Ba$_6$CuAg [No. 163] by r2SCAN meta-GGA → asymmetry parameter of the electric field gradient at Ag 0.00
YZr3Al8 [R3m] by r2SCAN meta-GGA (remark: metallic, and in good metals electrons carry most of the heat) → bulk/shear modulus ratio 1.18, longitudinal sound velocity 7.31 km/s, transverse sound velocity 4.61 km/s, average sound speed v$_{avg}$ 5.07 km/s, characteristic Debye temperature Θ 574 K, minimum lattice contribution to the thermal conductivity 1.3 W m-1 K-1
amorphous Ta2O5, C on O's site, mean over sites by HSE06 hybrid DFT (remark: this method failed its lab check; a learned potential made the glass) → effective Hubbard U in charge state +1 -0.11 eV, effective Hubbard U in charge state 0 0.38 eV, effective Hubbard U in charge state -1 -0.60 eV
Fm-3m CaS(100) on P63/mmc MoSe2(0001), fit 2 by r2SCAN+rVV10 → ideal work of separation (W$_{sep}$) 0.346 J/m², shortest distance across the interface 3.54 Å, interfacial dipole shift -0.245 eV
Li$_2$Mg$_3$Au$_2$Cd [No. 115] by r2SCAN meta-GGA → density of states at the Fermi energy 0.30 per eV per atom
CoPd5 [P-62m] by r2SCAN meta-GGA (remark: doubtful: the result may have an error that comes from the set-up or the analysis) → wavenumber of the lowest-lying optical phonon at the Brillouin zone centre (negative if imaginary) -193.5 cm-1
yttrium orthoscandate [No. 62] by r2SCAN meta-GGA → stiffness coefficient c$_{44}$ 83.7 GPa, stiffness coefficient c$_{55}$ 87.2 GPa, stiffness coefficient c$_{66}$ 107 GPa
LiTlCeSe$_3$ [No. 11] by r2SCAN+rVV10 → energy above the hull (EAH) 67 meV per atom, atomization energy per atom 4.10 eV atom⁻¹, theoretical density 5.83 g/cm^3, E$_{form}$ (SOC) -1.341 eV atom⁻¹
ordered HgTe$_{0.8}$Se$_{0.2}$ [No. 160] by HSE06 + spin-orbit coupling → intrinsic Seebeck coefficient along the a axis at room temperature 5 μV/K, intrinsic Seebeck coefficient along the a axis at 600 K -24 μV/K, intrinsic Seebeck coefficient along the a axis at 900 K -32 μV/K
Ca5SnS6 [C2/m], electrons by HSE06 + spin-orbit coupling → (S²σ/τ)_max at room temperature 11 ×10¹⁰ W/(m K² s), (S²σ/τ)_max at T = 600 K 29 ×10¹⁰ W/(m K² s), (S²σ/τ)_max at T = 900 K 48 ×10¹⁰ W/(m K² s)
antifluorite magnesium methanide, (110) face, Mg$_2$C termination above Mg$_2$C, from the bulk band edges by r2SCAN meta-GGA → surface electron affinity (EA) 3.05 eV
fcc Au (111) on top of monoclinic Zn$_3$Mo$_2$O$_9$ (001) by r2SCAN+rVV10 with HSE06 band edges (remark: this method failed a lab check: a barrier's change between two metals on one substrate) → Φ$_{Bn}$ 1.83 eV, Φ$_{Bp}$ 2.57 eV
TlCu(CO$_3$)(OH) [No. 176] by r2SCAN+rVV10 → formation energy per atom -1.14 eV atom⁻¹
SrBeSi$_5$ [No. 36], (001) face by r2SCAN meta-GGA → γ$_{surf}$ 1.07 J/m²
Po [Pm-3m], (110) surface, ending in Po over Po by r2SCAN+rVV10 → work function 4.58 eV
Mg$_3$In$_2$S$_6$ [No. 156] by r2SCAN+rVV10 → computed direct band gap 1.83 eV
LuAlBr6 [C2] by r2SCAN+D3(BJ)-ATM+SOC → formation energy per atom -1.85 eV atom⁻¹
Fe$_3$B$_2$ [No. 71] by r2SCAN meta-GGA → formation energy per atom -0.17 eV atom⁻¹
K$_2$Cd$_2$F$_4$BrCl [No. 107] by r2SCAN+D4 → atomic volume 21.7 Å3/atom
rhodium triphosphide [No. 204] by r2SCAN meta-GGA → density of states at the Fermi energy 0.052 per eV per atom
Au3SnSb2 [I4/mmm], (101) surface, ending in Sb over Au and, on the other side, ending in Au over Sn by r2SCAN meta-GGA → average surface energy 0.69 J/m², mean direction-averaged surface stress (tensile positive) -0.1 N/m
IrCuSn4 [P4/mmm] by DFT (PBEsol) → formation energy per atom -0.15 eV atom⁻¹
changchengite (BiIrS), temp. 600 K by r2SCAN meta-GGA → median mean free path (MFP) of heat-conducting phonons 73 nm, median group velocity of heat-carrying phonons 2.1 km/s, median phonon lifetime (heat-carrying modes) 29 ps
Na$_2$CeMnSe$_4$ [No. 10] by r2SCAN meta-GGA → Mn–Se nearest-neighbor distance 2.76 Å, Ce–Se nearest-neighbor distance 2.82 Å, Na–Se nearest-neighbor distance 2.97 Å
C$_{20}$H$_{20}$S$_4$Sn [No. 82] by r2SCAN+rVV10 → VB1–VB2 splitting 0.08 eV
DyBi2O4I [P4/mmm], at 600 K by r2SCAN meta-GGA → lattice thermal conductivity κ$_L$ 2.7 W m-1 K-1, isotopically pure κ$_{ph}$ 2.7 W m-1 K-1, κ$_{lat}$ (grain size 100 nm) 2.3 W m-1 K-1, lattice thermal diffusivity α$_L$ 1.2 mm²/s, heat capacity at constant volume (C$_v$) 2.15 MJ/(m³ K), C$_v$-weighted anharmonic phonon linewidth as % of frequency 7.2
Ti6Ga2O [Fm-3m] by r2SCAN meta-GGA → atomic volume 14.7 Å3/atom
Cu$_2$InIrO$_6$ [No. 15] by HSE06 hybrid DFT → computed E$_{gap}$ 1.25 eV
muriate of potash by r2SCAN+D4 → formation energy per atom -2.27 eV atom⁻¹ [lab value: formation enthalpy = -435.9 kJ/mol (sylvite, 298 K)]
In$_2$GaAlSb$_4$ [No. 160] by SevenNet-l3i5 (machine-learned potential) (remark: without LO-TO splitting) → highest-frequency Γ mode without LO–TO splitting 261 cm-1
NiPd$_3$ [No. 194] by r2SCAN meta-GGA → ρ × λ (worst axis) 14.8 ×10⁻¹⁶ Ω m², current spin polarisation P 27 %
C10H13BrO4S [P-1] by r2SCAN+rVV10 → energy above the hull (EAH) 228 meV per atom, atomization energy per atom 4.55 eV atom⁻¹, theoretical density 1.83 g/cm^3